Formula & Symmetry & System & Functional & Result & measured \\
\hline
MgCdGe$_2$P$_4$ & I$\bar{4}$, No. 82 & - & DFT-r2SCAN & softest optical mode frequency at q = 0 (negative if unstable) 82.86 cm⁻¹; orientation-averaged linear thermal expansion coefficient α$_L$(300 K) 4.878 ×10⁻⁶ K⁻¹; macroscopic Grüneisen parameter at 300 K 0.653; C$_p$(300 K) 175.92 J/(mol K); standard entropy at 298.15 K 217.44 J/(mol K) & - \\
ScPtB4 & Pbam & - & DFT-r2SCAN & energy above hull (E$_{hull}$) 95 meV per atom; cohesive energy of the solid 6.22 eV/atom; N(E$_F$) 0.28 per eV per atom; unenhanced Sommerfeld coefficient γ 3.96 mJ/(mol K²); crystal density 7.93 g/cm³; spin-orbit-corrected formation energy per atom -0.477 eV/atom & - \\
Pb$_3$SeTe$_2$ & P$\bar{3}$m1, No. 164 & - & DFT-r2SCAN & standard entropy at 298.15 K 327.72 J/(mol K) & - \\
Ca$_2$SrO$_3$ & P$\bar{3}$m1, No. 164 & - & DFT-r2SCAN & standard entropy at 298.15 K 133.20 J/(mol K) & - \\
ZrO2 & P42/nmc & at 15 GPa & DFT-r2SCAN & standard entropy at 298.15 K 47.61 J/(mol K) & ZrO2 (baddeleyite, P21/c) at ambient pressure: standard entropy = 50.36 J/(mol K) (298.15 K) \\
YCo2Al10 & Cmcm & - & DFT-r2SCAN & energy above hull (E$_{hull}$) 2 meV per atom; cohesive energy of the solid 4.18 eV/atom; N(E$_F$) 0.32 per eV per atom; unenhanced Sommerfeld coefficient γ 9.9 mJ/(mol K²); crystal density 4.00 g/cm³ & - \\
MgCoF$_4$ & I4$_1$md, No. 109 & - & r²SCAN+U & vib. entropy (50 K) 5.4 J/(mol K); vib. entropy (100 K) 27.6 J/(mol K); vib. entropy (200 K) 81.0 J/(mol K); vib. entropy (298 K) 126.6 J/(mol K); vib. entropy (600 K) 221.4 J/(mol K); vib. entropy (1000 K) 295.2 J/(mol K) & - \\
ThRh$_2$Ge$_2$ & I4/mmm, No. 139 & - & DFT-r2SCAN & energy above hull (E$_{hull}$) 23 meV per atom; cohesive energy of the solid 5.84 eV/atom; N(E$_F$) 0.64 per eV per atom; unenhanced Sommerfeld coefficient γ 7.60 mJ/(mol K²); crystal density 10.69 g/cm³; spin-orbit-corrected formation energy per atom -0.923 eV/atom & - \\
IrRuGe$_4$ & P4/mmm, No. 123 & - & PBEsol+DMFT & electronic specific heat coefficient C$_{el}$/T 10.698 mJ/(mol K²) & - \\
La$_3$RuBi & Pnma, No. 62 & - & r²SCAN+rVV10 & energy above hull (E$_{hull}$) 0.0 meV per atom; cohesive energy of the solid 5.12 eV/atom; N(E$_F$) 0.58 per eV per atom; unenhanced Sommerfeld coefficient γ 6.85 mJ/(mol K²); crystal density 7.82 g/cm³; spin-orbit-corrected formation energy per atom -0.724 eV/atom & - \\
Ba$_2$LaIrO$_6$ & Fm$\bar{3}$m, No. 225 & - & DFT-r2SCAN & energy above hull (E$_{hull}$) 0.0 meV per atom; cohesive energy of the solid 5.75 eV/atom; N(E$_F$) 0.33 per eV per atom; unenhanced Sommerfeld coefficient γ 7.7 mJ/(mol K²); crystal density 7.37 g/cm³; spin-orbit-corrected formation energy per atom -2.546 eV/atom & - \\
PdAg & P6$_3$/mmc, No. 194 & - & r²SCAN, quasi-harmonic to first order, at constant pressure, with the electrons' part, if any & constant-pressure heat capacity C$_p$ at 300 K computed with the r2SCAN functional 50.4 J/(mol K) & - \\
TiNbMoIr & F$\bar{4}$3m, No. 216 & - & DFT-r2SCAN & energy above hull (E$_{hull}$) 0.0 meV per atom; cohesive energy of the solid 6.55 eV/atom; N(E$_F$) 0.30 per eV per atom; unenhanced Sommerfeld coefficient γ 2.84 mJ/(mol K²); crystal density 11.34 g/cm³; spin-orbit-corrected formation energy per atom -0.585 eV/atom & - \\
MgTi2O4 & Fd-3m & +2% uniaxial strain along [001], other dimensions held & PBEsol+DMFT & electronic specific heat coefficient C$_{el}$/T 21.861 mJ/(mol K²) & - \\
PtAu$_2$Zn & P4/mmm, No. 123 & - & DFT-r2SCAN & energy above hull (E$_{hull}$) 60 meV per atom; cohesive energy of the solid 3.76 eV/atom; N(E$_F$) 0.17 per eV per atom; unenhanced Sommerfeld coefficient γ 1.56 mJ/(mol K²); crystal density 17.1 g/cm³; spin-orbit-corrected formation energy per atom -0.255 eV/atom & - \\
HfCu$_3$Si$_2$ & C2/m, No. 12 & - & DFT-r2SCAN & energy above hull (E$_{hull}$) 43 meV per atom; cohesive energy of the solid 4.89 eV/atom; N(E$_F$) 0.24 per eV per atom; unenhanced Sommerfeld coefficient γ 3.30 mJ/(mol K²); crystal density 8.52 g/cm³; spin-orbit-corrected formation energy per atom -0.322 eV/atom & - \\
Mg$_4$Pd$_7$Si$_6$ & Im$\bar{3}$m, No. 229 & - & DFT-r2SCAN & energy above hull (E$_{hull}$) 0.0 meV per atom; cohesive energy of the solid 4.34 eV/atom; N(E$_F$) 0.20 per eV per atom; unenhanced Sommerfeld coefficient γ 8.0 mJ/(mol K²); crystal density 6.44 g/cm³ & - \\
fluorite-type CoSi2 & Fm-3m & - & PBEsol+DMFT & electronic specific heat coefficient C$_{el}$/T 2.604 mJ/(mol K²) & Sommerfeld coefficient = 3.69 mJ/(mol K²) (low-temperature specific heat) \\
MnTiO4 & P21/c & - & r²SCAN+U & C$_V$ at 50 K 6.6 J/(mol K); C$_V$ at 100 K 31.2 J/(mol K); C$_V$ at 200 K 79.2 J/(mol K); C$_V$ at 298 K 107.4 J/(mol K); C$_V$ at 600 K 136.8 J/(mol K); C$_V$ at 1000 K 144.6 J/(mol K) & - \\
CaZn$_2$TeO$_6$ & R3, No. 146 & - & DFT-r2SCAN & vib. entropy (50 K) 16 J/(mol K); vib. entropy (100 K) 56 J/(mol K); vib. entropy (200 K) 138 J/(mol K); vib. entropy (298 K) 207 J/(mol K); vib. entropy (600 K) 357 J/(mol K); vib. entropy (1000 K) 479 J/(mol K) & - \\
CsYbGeS$_3$ & Cmcm, No. 63 & - & r²SCAN+rVV10 & energy above hull (E$_{hull}$) 99 meV per atom; cohesive energy of the solid 4.12 eV/atom; N(E$_F$) 0.81 per eV per atom; unenhanced Sommerfeld coefficient γ 11.46 mJ/(mol K²); crystal density 4.62 g/cm³; spin-orbit-corrected formation energy per atom -1.394 eV/atom & - \\
ZrCuIn & F$\bar{4}$3m, No. 216 & - & DFT-r2SCAN & energy above hull (E$_{hull}$) 6 meV per atom; cohesive energy of the solid 4.33 eV/atom; N(E$_F$) 0.04 per eV per atom; unenhanced Sommerfeld coefficient γ 0.27 mJ/(mol K²); crystal density 7.51 g/cm³ & - \\
MgZr$_2$ & C2/m, No. 12 & - & DFT-r2SCAN & energy above hull (E$_{hull}$) 31 meV per atom; cohesive energy of the solid 4.35 eV/atom; N(E$_F$) 0.84 per eV per atom; unenhanced Sommerfeld coefficient γ 5.97 mJ/(mol K²); crystal density 5.00 g/cm³ & - \\
Sc$_3$Ru$_2$Ir & P4/mmm, No. 123 & - & DFT-r2SCAN & energy above hull (E$_{hull}$) 14 meV per atom; cohesive energy of the solid 6.07 eV/atom; N(E$_F$) 0.51 per eV per atom; unenhanced Sommerfeld coefficient γ 7.20 mJ/(mol K²); crystal density 8.96 g/cm³; spin-orbit-corrected formation energy per atom -0.761 eV/atom & - \\
Sr$_2$YAgCu$_2$O$_7$ & Ima2, No. 46 & - & DFT-r2SCAN & energy above hull (E$_{hull}$) 77 meV per atom; cohesive energy of the solid 4.89 eV/atom; N(E$_F$) 0.15 per eV per atom; unenhanced Sommerfeld coefficient γ 4.7 mJ/(mol K²); crystal density 6.02 g/cm³ & - \\
TaRhZn$_2$ & Cmm2, No. 35 & - & PBEsol+DMFT & electronic specific heat coefficient C$_{el}$/T 2.768 mJ/(mol K²) & - \\
Ag$_4$As & I4/m, No. 87 & - & DFT-r2SCAN & energy above hull (E$_{hull}$) 88 meV per atom; cohesive energy of the solid 2.78 eV/atom; N(E$_F$) 0.34 per eV per atom; unenhanced Sommerfeld coefficient γ 4.00 mJ/(mol K²); crystal density 9.52 g/cm³ & - \\
Rb3CeAc2S6 & C2/m & - & r²SCAN+rVV10 & vib. entropy (50 K) 70 J/(mol K); vib. entropy (100 K) 184 J/(mol K); vib. entropy (200 K) 354 J/(mol K); vib. entropy (298 K) 464 J/(mol K); vib. entropy (600 K) 670 J/(mol K); vib. entropy (1000 K) 821 J/(mol K) & - \\
Ca2Cu2Sn3 & Cmcm & - & DFT-r2SCAN & energy above hull (E$_{hull}$) 42 meV per atom; cohesive energy of the solid 3.52 eV/atom; N(E$_F$) 0.35 per eV per atom; unenhanced Sommerfeld coefficient γ 5.88 mJ/(mol K²); crystal density 5.79 g/cm³; spin-orbit-corrected formation energy per atom -0.417 eV/atom & - \\
Zn$_2$Co$_3$IrS$_8$ & P$\bar{4}$3m, No. 215 & - & r²SCAN, harmonic, at constant volume & harmonic heat capacity C$_V$ at 298 K (r2SCAN) 301 J/(mol K) & - \\
Sc$_4$Sn$_3$ & I$\bar{4}$3d, No. 220 & - & DFT-r2SCAN & energy above hull (E$_{hull}$) 13 meV per atom; cohesive energy of the solid 4.42 eV/atom; N(E$_F$) 0.18 per eV per atom; unenhanced Sommerfeld coefficient γ 2.94 mJ/(mol K²); crystal density 5.32 g/cm³; spin-orbit-corrected formation energy per atom -0.725 eV/atom & - \\
NiCuZn$_2$ & Fm$\bar{3}$m, No. 225 & - & DFT-r2SCAN & energy above hull (E$_{hull}$) 13 meV per atom; cohesive energy of the solid 3.04 eV/atom; N(E$_F$) 0.37 per eV per atom; unenhanced Sommerfeld coefficient γ 3.52 mJ/(mol K²); crystal density 8.76 g/cm³ & - \\